First-principles data

* Na₂Mg₂(C₂O₄)₃·2H₂O [P2₁/c]: r²SCAN+rVV10 shifted to the HSE06 gap principal index of refraction at λ = 589 nm with vibration direction 8° from c 1.48, refractive index along the b axis at 589 nm 1.59, refractive index at 589 nm nearly normal to the bc plane 1.61
* Ba3Sc2O5Se [P4/mmm]: r²SCAN shifted to the HSE06 gap no(589 nm) 2.17, refractive index at 589 nm for light polarized along c 2.21
* Mo₂Se₂Te₄W [P3m1]: r²SCAN+rVV10 shifted to the HSE06 gap no(589 nm) 4.76, refractive index at 589 nm for light polarized along c 3.74
* GeLa₂N₅Ta [Cmc2₁]: r²SCAN shifted to the HSE06 gap refractive index along the a axis at 589 nm 3.16, refractive index along the b axis at 589 nm 2.91, refractive index at 589 nm for light polarized along c 2.88
* titanium dioxide [C2/m]: r²SCAN shifted to the HSE06 gap refractive index at 589 nm normal to the ab plane 2.31, refractive index along the a axis at 589 nm 2.44, refractive index along the b axis at 589 nm 2.58 [lab value: TiO2 (rutile, P42/mnm): refractive index = 2.75 (at 480 nm, in the basal plane)]
* Na3Ca2PaS6 [C2/m]: r²SCAN shifted to the HSE06 gap refractive index at 589 nm normal to the ab plane 2.18, refractive index along the b axis at 589 nm 2.25, refractive index along the a axis at 589 nm 2.26
* Li2TeI6 [R-3]: r²SCAN shifted to the HSE06 gap + SOC no(589 nm) 3.75, refractive index at 589 nm for light polarized along c 3.56
* C₁₇H₁₄CoN₂O₄ [P1̄]: r²SCAN+rVV10 shifted to the HSE06 gap refractive index along the a axis at 589 nm 1.61, refractive index for 589 nm light polarised at an angle of 25° to the b-axis 1.96, principal index of refraction at λ = 589 nm with vibration direction 23° from c 2.08